We ran r2SCAN+rVV10 on C17H11N3O3 (P21) and found that its electrons per atom (filled shells, C 2p) is 2.7, its band centre from the valence band top (filled shells, C 2p) is -5.28 eV, its electrons per atom (filled shells, H 1s) is 0.7, its band centre from the valence band top (filled shells, H 1s) is -6.08 eV, its electrons per atom (filled shells, O 2p) is 4.5 and its band centre from the valence band top (filled shells, O 2p) is -4.08 eV.